According to r2SCAN, cubic perovskite rubidium lead trichloride has a unit cell volume of 180.7 Å³ and a number of formula units Z of 1.
According to PBE+D3(BJ), Mo<sub>4</sub>SSe<sub>5</sub>Te<sub>2</sub> (#6) has a unit cell volume (12 atoms) of 244.3 Å³ and a volume per atom of 20.36 Å³.
According to r2SCAN+rVV10, IrSbSe4 (P21/c) has a unit cell volume of 565.2 Å³ and a number of atoms in the cell of 24.
At the SevenNet-0 (machine-learned potential) level, Cu<sub>2</sub>HgSnS<sub>4</sub> (#31) shows a unit cell volume of 351.0 Å³ and a number of formula units Z of 2.
At the PET-MAD-S 1.6 (machine-learned potential) level, BaPtCu (#187) shows a unit cell volume of 72.89 Å³ and a number of atoms in the cell of 3.
At the PBEsol level, PtNi<sub>3</sub>Al<sub>4</sub> (#65) shows a unit cell volume of 198.1 Å³, a number of atoms in the cell of 16 and a volume per atom of 12.38 Å³.
At the WC level, NiPt<sub>3</sub> (#123) (remark: not the ground state) shows a unit cell volume (Z = 1) of 56.26 Å³.
According to r2SCAN, TaAs (P63/mmc) has a unit cell volume (Z = 8) of 277.4 Å³ and a volume per atom of 17.34 Å³.
At the SevenNet-l3i5 (machine-learned potential) level, NaAcPb2Se3S (Imm2) shows a unit cell volume of 468.8 Å³ and a number of formula units Z of 2.
According to PBEsol, TaNbV4 (F-43m) has a unit cell volume of 351.9 Å³ and a number of formula units Z of 4.
According to optB88-vdW, Hg<sub>2</sub>SeTe (#160) has a unit cell volume (hexagonal axes) of 401.7 Å³ and a number of atoms in the cell of 12.
According to PET-MAD-S 1.6 (machine-learned potential), Ta<sub>3</sub>Ru (#223) has a unit cell volume (8 atoms) of 133.5 Å³ and a volume per atom of 16.68 Å³.